When RuO4 (space group C2/c) (at 1.5 GPa) is calculated with G0W0+BSE, the optical gap (lowest bright exciton) is 3.725 eV. When orthorhombic tellurium dioxide (TeO₂) (space group Fdd2) (+2% uniaxial strain along [010], other dimensions held) is calculated with HSE06+BSE, the optical gap (lowest bright exciton) is 4.508 eV and the n(589 nm) with excitonic effects is 2.330. As measured, unstrained TeO2 (P41212) has a refractive index of 2.26 (at 633 nm).